Computed values

We ran r²SCAN+rVV10 on H2 Ni2 O1 [P1] (remark: the magnetic order is undecided) and found that its total magnetic moment per formula unit is 1.4 μB.
We ran r²SCAN+rVV10 on B2 Fr1 Ir2 [I4/mmm] and found that its total magnetic moment is 0.00 μB per formula unit.
When Mo1 S2 Te2 V1 [R3m] is calculated with rev-vdW-DF2 (remark: another spin order may be lower), the magnetic moment per formula unit is 0.74 μB.
When Au1 Pt3 Ru2 V2 [Fmmm] is calculated with DFT-LDA (remark: another spin order may be lower), the total magnetization per formula unit is 0.66 μ_B.
When WTe2 [R3m] is calculated with r²SCAN+rVV10, the magnetic moment per formula unit is 0.00 μB.
We ran DFT (PBE) on elpasolite Cs2LiLaI6 and found that its total spin moment is 0.00 μB/formula unit.
When Ag3Sn5Bi2 [I-43m] is calculated with r²SCAN+rVV10, the magnetic moment is 0.00 μB/formula unit.
We ran DFT (PBE) on Bi2 Li3 Pr1 [P-3m1] (remark: 4f moments left out) and found that its M_tot is 0.00 μB per formula unit.
We ran r²SCAN+rVV10 on Cu1 Na1 S2 [Pnnm] and found that its M_tot is 0.00 μB per formula unit.
When Ca1 Hf2 N4 Zr1 [P6_3/mmc] is calculated with DFT (r2SCAN), the total magnetic moment is 0.00 μB per formula unit.
We ran HISS on Cr1 Li1 Se2 [P-3m1] and found that its net magnetic moment is 3.0 μB/formula unit.
We ran DFT (PBEsol) on KCu2S2 [I4/mmm] and found that its magnetic moment is 0.00 μB/formula unit.
When Ba3HfMn2O9 [P3m1] is calculated with SCAN0, the net moment per formula unit is 0.00 μB.
We ran DFT (r2SCAN) on Al4 Be1 Mg1 N8 Si2 [Pm] and found that its total spin moment is 0.00 μB/formula unit.
We ran DFT (r2SCAN) on CoP2 [P21/c] and found that its magnetic moment is 0.00 μB/formula unit.
When polar corundum gallium iron oxide is calculated with r²SCAN+U, the magnetic moment per formula unit is 0.00 μB.
When N5 Ta1 Y4 [I4] is calculated with DFT (r2SCAN), the magnetic moment is 0.00 μB/formula unit.
We ran r²SCAN+rVV10 on Ag3 Co4 Ir1 [P3m1] (remark: another spin order may be lower) and found that its magnetic moment is 8.05 μB/formula unit.
We ran r²SCAN+U on Cu8 Fe2 O21 P4 [C2/m] and found that its net magnetic moment is 0.00 μB/formula unit.
We ran AM05 on O4 Ti1 V1 [P2_1/c] (remark: other calculations of this phase find no net moment) and found that its total spin moment is 1.01 μB/formula unit.
When Ba1 Pt1 Sb2 [Cmcm] is calculated with r²SCAN+rVV10, the total magnetic moment is 0.00 μB per formula unit.
We ran DFT (PBEsol) on Ga1 Sn1 Y2 [P2_1/m] and found that its total spin moment is 0.00 μB/formula unit.
We ran HSEsol on MnTe [P63/mmc] and found that its total magnetic moment is 0.00 μB/formula unit.
When K1 Ni1 O4 Y2 [C2/m] is calculated with r²SCAN+U, the net moment per formula unit is 0.00 μB.
We ran DFT (r2SCAN) on dilithium nickel tetrafluoride [Imma] and found that its magnetic moment per formula unit is 0.00 μB.
When Si2Bi2Se [P21/m] is calculated with r²SCAN+rVV10, the net moment per formula unit is 0.00 μB.
When Ag3 Se2 [P-42_1m] is calculated with DFT (r2SCAN), the M_tot is 0.5 μB per formula unit.
We ran r²SCAN+rVV10 on LiAs2F7 [Imm2] and found that its magnetic moment is 0.00 μB/formula unit.
When Fe1 Ni1 [R-3m] is calculated with DFT-LDA, the magnetic moment per formula unit is 3.09 μB.
When Fe1 Ir1 Ni2 [Pmm2] is calculated with DFT (PBE) (remark: another spin order may be lower), the magnetic moment is 4.45 μB per formula unit.
When IrPd12Pt12Cu7 [Pm-3m] is calculated with DFT (r2SCAN), the net magnetic moment is 0.00 μB/formula unit.
We ran DFT (PBEsol) on Heusler Pd2TiSn [Fm-3m] and found that its magnetic moment is 0.00 μB per formula unit.